Computed values

Formula & Space group & Theory & Result \\
\hline
Ti$_{5}$Pd$_{5}$Cu$_{2}$ & No. 12 & r2SCAN & conventional cell volume (Z = 2) 356.9 Å³ \\
Ga2PAs & P3m1 & PBE & volume of the unit cell 88.96 Å³; number of formula units Z 1 \\
CoIn$_{4}$ & No. 221 & r2SCAN & volume of the unit cell (Z = 1) 121.5 Å³; volume per atom 24.31 Å³ \\
BaO$_{2}$ & No. 225 & MACE-MPA-0 (machine-learned potential) & unit-cell volume (Z = 4) 239.6 Å³ \\
AgTe$_{2}$Se & No. 139 & MACE-MPA-0 (machine-learned potential) & unit cell volume (Z = 2) 211.3 Å³; volume per atom 26.41 Å³ \\
γ-Nb$_{5}$Si$_{3}$ & - & r2SCAN & conventional cell volume (Z = 2) 259.6 Å³ \\
O3-NaCoO$_{2}$ & No. 166 & PET-OMat-S (machine-learned potential) & cell volume (hexagonal axes) 115.4 Å³; number of formula units Z 3 \\
Hf$_{3}$Rh$_{2}$PdGaAl$_{2}$ & No. 38 & PBEsol & conventional cell volume (18 atoms) 298.9 Å³ \\
LaPtAsF & No. 129 & PBEsol & cell volume 140.2 Å³; number of formula units Z 2 \\
Sn$_{2}$SiGeO$_{8}$ & No. 71 & PBEsol & cell volume V 256.3 Å³; number of formula units Z 2 \\
La$_{3}$SbI$_{3}$ & No. 214 & r2SCAN+rVV10 & volume of the unit cell (56 atoms) 2125 Å³ \\
Al$_{2}$GeSiO$_{7}$ & No. 8 & MACE-MPA-0 (machine-learned potential) & volume of the conventional unit cell 237.1 Å³; number of formula units Z 2 \\